Calculated properties

RbKCoO3 [P2_1/m] by r2SCAN+U => splitting between the top valence band and the next same-spin band 0.27 eV
Mg3MnO4 [Cmmm] by r2SCAN+U => splitting between the top valence band and the next same-spin band 0.22 eV
NaPuSn2Br8 [P-1] by r2SCAN+rVV10 => splitting between the top valence band and the next same-spin band 0.08 eV, magnitude of the VBM offset between spin channels 0.49 eV
Sr3Al2PuO9 [P-3m1] by r2SCAN meta-GGA => splitting between the top valence band and the next same-spin band 0.40 eV
La4CmN5 [I4] by r2SCAN meta-GGA => splitting between the top valence band and the next same-spin band 0.00 eV
CuNbO3Cl [P-1] by r2SCAN meta-GGA => splitting between the top valence band and the next same-spin band 0.40 eV
Na2CaFeO4 [I-4] by r2SCAN+U => splitting between the top valence band and the next same-spin band 0.00 eV
Np(BH4)4 [P42/nmc] by r2SCAN+rVV10 => splitting between the top valence band and the next same-spin band 0.00 eV, magnitude of the VBM offset between spin channels 1.26 eV
Li4Fe3AlO8 [R-3m] by r2SCAN+U => splitting between the top valence band and the next same-spin band 0.00 eV
Na2Cu2US4 [C2/m] by r2SCAN meta-GGA => splitting between the top valence band and the next same-spin band 0.46 eV
BiRuO4 [Pc] by r2SCAN meta-GGA => splitting between the top valence band and the next same-spin band 0.07 eV
Tl3Ce2USe6 [C2/m] by r2SCAN+rVV10 => splitting between the top valence band and the next same-spin band 0.00 eV
Li4Y3PuSe8 [R-3m] by r2SCAN meta-GGA => splitting between the top valence band and the next same-spin band 0.00 eV
Li4Ni3Fe(PO4)4 [Pm] by r2SCAN+U => splitting between the top valence band and the next same-spin band 1.74 eV, magnitude of the VBM offset between spin channels 1.27 eV
CuMg2WO6 [P21/c] by r2SCAN meta-GGA => splitting between the top valence band and the next same-spin band 0.00 eV
Ac3Al2TiO9 [C2/m] by r2SCAN+U => splitting between the top valence band and the next same-spin band 2.81 eV
Sr3Mn2TiO9 [P-3m1] by r2SCAN+U => splitting between the top valence band and the next same-spin band 0.00 eV
gamma-GdH3 by r2SCAN meta-GGA => splitting between the top valence band and the next same-spin band 1.18 eV
TcPO5 [C2/c] by r2SCAN meta-GGA => splitting between the top valence band and the next same-spin band 0.00 eV
Cs2Er2PuS6 [C2/m] by r2SCAN+rVV10 => splitting between the top valence band and the next same-spin band 0.27 eV
Na4Ni7(PO4)6 [Cm] by r2SCAN+U => splitting between the top valence band and the next same-spin band 0.00 eV
Sr3MgRu2O9 [P2_1/c] by r2SCAN meta-GGA => splitting between the top valence band and the next same-spin band 0.00 eV
Na6CoSe4 [P63mc] by r2SCAN meta-GGA => splitting between the top valence band and the next same-spin band 0.00 eV
Bi4MnS7 [C2/m] by r2SCAN meta-GGA => splitting between the top valence band and the next same-spin band 0.34 eV